Simulation summary

| Compound | Space group | Case | Method | Remark | Result |
|---|---|---|---|---|---|
| In3Ga3Al2P8 | R3m, No. 160 | - | PET-OMAD-S (machine-learned potential) | - | E_f -0.3 eV/atom |
| hexagonal La2O3 | - | Al_La-Hf_La pair | HSE06 | - | pair binding energy for EF at midgap (positive = bound) 0.34 eV; pair binding energy for EF at the CBM (positive = bound) 0.05 eV |
| Na2Pb3CeSe6 | C2/m | - | r2SCAN+rVV10 | - | energy above the hull (EAH) 4 meV/atom; E_coh 3.84 eV/atom; D_calc 6.47 g/cm3; formation energy per atom including spin-orbit coupling -1.107 eV/atom |
| AuAsO4 | C2/c, No. 15 | - | PBEsol | doubtful: it relaxed to a cell whose proportions differ from the given one's by over 8% | E_f -0.8 eV/atom |
| MnGaGe | P4/nmm, No. 129 | -2.4% (100) biaxial strain | PET-OMat-S (machine-learned potential) | - | strain-induced change in total energy 9.534 meV/atom; average in-plane normal stress (+ tensile, − compressive) -4.562 GPa |
| ZnCr2PaO8 | F222, No. 22 | - | r2SCAN+U | - | Curie temperature TC 37 K; T_ord (mean field) 52 K; asymptotic Curie temperature 28 K; magnon bandwidth W 47 meV; spin stiffness D 53 meV Å²; A_exch 0.42 pJ/m |
| Th2N2Se | P-3m1, No. 164 | under uniaxial strain of +2% in the [1-100] direction, other dimensions fixed | r²SCAN | - | lowest optical phonon frequency at Γ (imaginary shown as negative) 94.62 1/cm; orientationally averaged electronic relative permittivity εr,∞ 7.329; zero-frequency electronic refractive index (directional average) 2.707 |
| La2ZnAl | P4/mmm, No. 123 | - | r²SCAN | - | average volume per atom 27 Å^3/atom |